Simulation summary

lithium peroxide in C2/m
functional: r2SCAN
me* at 29° from the ab-plane normal: 0.44 m_0
electron effective mass along [010]: 3.8 m_0
electron effective mass me* at 29° from a: 4.2 m_0

ordered Hg₀.₄Zn₀.₆S in Imm2
functional: r2SCANh, of the electrons alone, at long wavelengths
birefringence magnitude: 0.020
real part of the refractive index: 2.486

Ti4Ta3MoC6 in P1
functional: HSE06
formation energy from the elements: -0.8 eV/atom

C₂₆H₂₆Br₂N₄O₂ in P1̄
functional: r2SCAN+rVV10
electron effective mass mn* (density of states): 3.5 m_0
CB effective density of states at 300 K: 1.7e+20 cm⁻³
CB1–CB2 separation: 2.14 eV
effective mass of holes: 6.6 m_0
density-of-states mass md* for holes: 5.6 m_0
effective density of states at the valence band edge at 300 K: 3.3e+20 cm⁻³

ε-Fe₃Ge(112̄0) slab
functional: r2SCAN
WF: 4.2 eV

BaMnTeO₆ in P312
functional: HSE06
electronic part of the relative permittivity (εel): 3.81
real part of the refractive index: 1.95
birefringence magnitude: 0.290
below-gap reflectance: 0.104
electronic polarizability: 15.2 Å³ per formula unit

ordered Bi₂Te₀.₅Se₂.₅ in R3̄m
functional: r2SCAN+rVV10
density: 7.48 g/cm3
E_coh per atom: 3.01 eV/atom

Hf₃Ti₃C₂N₄ in P3m1, Mo_Hf (site 2 of 3), 1 out of 12
functional: r2SCAN
density of states within about 0.4 eV of the Fermi energy: 0.293 states/eV per atom

m-zirconia, Mg_Zr–Al_Zr
functional: HSE06
remark: the host may rearrange around Al_Zr–Mg_Zr(-1)
M_tot (q = -1): 0 μB

ZrO₂ (001) [P4₂/nmc] covered by ZrB₁₂ (100) [Fm3̄m]
functional: r2SCAN+rVV10
shortest interfacial contact distance: 1.43 angstrom
interface dipole barrier: -0.180 eV

Sc₄ZrRh₅ in P4/mmm
functional: HSE06
density of states within about 0.2 eV of the Fermi energy: 0.382 states/eV per atom

Cs2Be3Se4 in Ibam
functional: r2SCAN
volume per atom: 25 Å³/atom

NiPd₆Au₅ in Immm
functional: r2SCAN
DOS(EF) (with SOC): 0.56 per eV per atom

TlCr4VS8 in Cm
functional: r2SCAN shifted to the HSE06 gap
refractive index at 589 nm for light polarized along b: 3.61
real part of the refractive index at 589 nm with the electric field 32° off the a axis: 3.15
RI at 589 nm (47° from the c axis): 3.35

HfNbPtS₆ in P3m1, -1% strain applied along the [112̄0] axis
functional: r2SCAN+D3(BJ)
density of states within about 0.2 eV of the Fermi energy: 0.257 states/eV per atom
energy relative to the unstrained structure: 1.012 meV atom⁻¹
stress along the uniaxial loading direction (positive for tension): -1.550 GPa

CrTi₂(PO₄)₃ in C2/c
functional: r2SCAN+U
remark: has imaginary modes
frequency of the most unstable phonon mode: -294 cm^-1

Sc4N in Cmce
functional: r2SCAN
formation energy from the elements: -0.8 eV/atom

SrCN₂ (011̄2) [R3̄m] covered by NdScO₃ (100) [Pnma]
functional: r2SCAN+rVV10
work of separation W_sep: 1.22 J/m^2
shortest interfacial contact distance: 2.42 angstrom
interface dipole barrier: 0.58 eV

TaCu₂ in I4/mmm
functional: r2SCAN
density of states within about 0.2 eV of the Fermi energy: 0.770 states/eV per atom
average vF: 5.497 10⁵ m/s
direction-averaged Drude plasma frequency: 7.198 eV
basal-plane Drude plasma energy ħω_p: 7.691 eV
intraband plasma energy for polarisation parallel to the c axis: 6.095 eV
⟨ρλ⟩ (orientational average): 5.830 10⁻¹⁶ Ω m²

ordered Cu₃Si₀.₅Ge₀.₅ in Pmm2, superlattice, 1/1 stacking
functional: r2SCAN
volume per atom: 12 Å³/atom

Pd₅P₂ in C2/c
functional: r2SCAN
palladium 4d occupation number per atom: 9.2
band center ε_4d − EF of occupied Pd states: -3.51 eV
phosphorus 3p occupation number per atom: 3.5
band center ε_3p − EF of occupied P states: -5.50 eV

La2Mn2Ge2N in C2/m
functional: r2SCAN
intraband plasma frequency: 1.05 eV
rms electron group velocity at EF: 2.03 ×10⁵ m/s
product of electrical resistivity ρ and carrier mean free path λ: 98.5 ×10⁻¹⁶ Ω m²
smallest principal plasma frequency: 0.71 eV
maximum plasma frequency: 1.41 eV
ρ0λ along the best axis: 59.4 ×10⁻¹⁶ Ω m²

Sr₂Ag₃Au in Cm
functional: r2SCAN
nearest-neighbour spacing d(Ag–Ag): 2.78 angstrom
shortest Ag–Au distance: 2.81 angstrom
shortest Sr–Au distance: 3.29 angstrom
shortest Sr–Ag distance: 3.30 angstrom

Mg3HgSe4 in Pmm2
functional: PBEsol
calculated minimum vertical band gap: 1.279 eV